formula	symmetry	case	functional	remark	result
amorphous Hf₃₃.₃₃O₆₆.₆₇	-	beryllium-on-hafnium substitution, average over sites	HSE	this method failed its lab check; a learned potential made the glass	trap level Et − Ev (0/-) 2.45 eV; trap depth Ec − Et (0/-) 3.17 eV; trap level Et − Ev (-/2-) 1.33 eV; trap depth Ec − Et (-/2-) 4.29 eV; trap level Et − Ev (0/2-) 1.89 eV; trap depth Ec − Et (0/2-) 3.73 eV
Ti₄IrNi₃	R3̄m	+0.8% (0001) biaxial strain	GGA-PBEsol	-	average volume per atom 14 A^3/atom
LaThN₂I	P2₁/m	under 1 GPa pressure	HSE	-	lowest ω_opt(Γ) (< 0 if imaginary) 36.98 1/cm
SbSeS₅	P1	-	r2SCAN+rVV10	-	calculated smallest direct band-gap energy Eg,dir 1.82 eV
Tl5Bi	C2/m	-	r2SCAN+rVV10, with independent particles	-	extinction coefficient k of the film at 248 nm 2.33; refractive index n of the film at 248 nm 0.86
Ba₂Ti₁₁O₂₄	P1	-	r²SCAN	signs depend on the cell's orientation	piezo constant e21 0.36 C/m2; piezo constant e22 -0.36 C/m2; piezo constant e23 -0.16 C/m2; piezo constant e24 -0.11 C/m2; piezo constant e25 -0.20 C/m2; piezo constant e26 0.26 C/m2
Rb₂US₃	C2/m	-	r2SCAN+rVV10	-	K/G 1.86; longitudinal speed of sound 3.71 km s⁻¹; shear wave velocity 2.07 km s⁻¹; mean acoustic wave velocity 2.31 km s⁻¹; T_Debye 222 K; κ_min 0.46 W m⁻¹ K⁻¹
IrAsTe	P2₁3	-	r²SCAN	-	dE_g/dP -15.1 meV/GPa; calculated change in band gap per unit volumetric strain 2.29 eV; bulk modulus B 152 GPa
B₃PAsSb	Cm	-	r²SCAN	-	ΔHf 0.0 eV atom⁻¹
SrCaYRuO₆	Pc	(011) facet, terminated by half a layer of Y, with CaO beneath, from the bulk band edges	HSE	-	surface ionization potential (IP) 4.2 eV
Ba₃LaTi₂O₉	P3̄m1	-	r²SCAN	-	magnetization 0.051 T; DOS spin polarization at EF -100 %
ordered Cd₀.₂₅Zn₀.₇₅Se₀.₂₅Te₀.₇₅	R3m	under 8 GPa pressure	r²SCAN	-	calculated electronic band gap 1.8 eV